Computed values

Compound; Theory; Common logarithm of the number of islands per square centimeter; Exposed seed fraction at a nominal coverage of 1 ML [%]
Cu grown on −2%-strained Pd(100) at 300 K and a deposition rate of 0.02 ML/s; PBE barriers and bonds in kinetic Monte Carlo; 13.09; 1.01